First-principles data

CaLaPd2Pb2 in P-3m1, #164
functional: HISS
unit cell volume: 146.1 Å³
number of formula units Z: 1

Hg2GeTe4 in I-4, #82
functional: PBEsol
unit cell volume: 445.3 Å³
number of atoms in the cell: 14

ThMn2Al3 in P6/mmm
functional: r2SCAN
unit cell volume: 108.8 Å³
number of formula units Z: 1
volume per atom: 18.13 Å³

Co2CuAl in I4/mmm, #139
functional: HISS
remark: doubtful: the cell isn't fully relaxed
unit cell volume (Z = 2): 101.0 Å³
volume per atom: 12.62 Å³

Ti5Ga in Cmmm, #65
functional: r2SCAN
unit cell volume (Z = 2): 198.7 Å³

ZrTaSi2 in Immm, #71
functional: PBEsol
unit cell volume: 131.6 Å³
number of atoms in the cell: 8

In3PSb2 in Pmm2, #25
functional: PET-OMat-S (machine-learned potential)
unit cell volume (12 atoms): 394.8 Å³

K8SnSi3O12 in Pm
functional: LDA
unit cell volume: 338.0 Å³
number of formula units Z: 1
volume per atom: 14.08 Å³